Within LDA+U, TaNbO5 in Pmc2_1 is found to have a unit-cell volume of 168.3 Å³, a number of atoms in the cell of 14 and a volume per atom of 12.02 Å³.